1. Cu2Te [C2/c]: GGA-PBE volume of the conventional unit cell (Z = 4) 299.7 Å³
2. YAgSeS [#8]: PET-OMAD-S (machine-learned potential) volume of the conventional unit cell (16 atoms) 378.0 Å³
3. Pt2Ag [#227]: GGA-PBE volume of the conventional unit cell 419.5 Å³, number of atoms in the cell 24
4. La2Mg2Te5 [#26]: r2SCAN+rVV10 volume of the conventional unit cell (72 atoms) 2434 Å³
5. ZnGeS2 [R3m]: DFT-LDA volume of the conventional unit cell (hexagonal axes, Z = 3) 238.1 Å³, volume per atom 19.84 Å³
6. Mn2Hg5Ga [#55]: GGA-PBEsol (remark: not the ground state) volume of the conventional unit cell (Z = 2) 313.4 Å³
7. Y7ScO12 [#6]: GGA-PBEsol volume of the conventional unit cell (Z = 1) 246.8 Å³, volume per atom 12.34 Å³
8. Ti4CN3 [#65]: GGA-PBE volume of the conventional unit cell 156.0 Å³, number of atoms in the cell 16
9. NaKTa2S4 [#164]: PET-MAD-S 1.6 (machine-learned potential) volume of the conventional unit cell 151.0 Å³, number of atoms in the cell 8
10. O3-sodium cobalt oxide [#166]: PET-OMat-S (machine-learned potential) volume of the conventional unit cell (hexagonal axes) 115.4 Å³, number of formula units Z 3, volume per atom 9.616 Å³
11. Ba2NbSnO6 [#225]: r2SCAN meta-GGA volume of the conventional unit cell 597.8 Å³, number of atoms in the cell 40
12. TlAg2PO4 [#23]: r2SCAN meta-GGA volume of the conventional unit cell (16 atoms) 237.0 Å³
13. Ni2PBr [R3m]: SevenNet-l3i5 (machine-learned potential) (remark: doubtful: it relaxed to a cell whose proportions differ from the given one's by over 8%) volume of the conventional unit cell (hexagonal axes, Z = 3) 217.3 Å³
14. BiNi3F12 [#229]: PBE+U volume of the conventional unit cell (32 atoms) 510.4 Å³
15. CaCu2GaF8 [C2/m]: r2SCAN+U volume of the conventional unit cell (Z = 2) 305.8 Å³, volume per atom 12.74 Å³
16. Ga7PAs4Sb2 [#160]: HSE06 hybrid DFT volume of the conventional unit cell (hexagonal axes, 42 atoms) 1016 Å³, volume per atom 24.20 Å³